Computed values

- monoclinic Ca4GaSn in C2/c, #15: r²SCAN Re(ε) at 633 nm 0.47, imaginary dielectric function ε2(633 nm) 15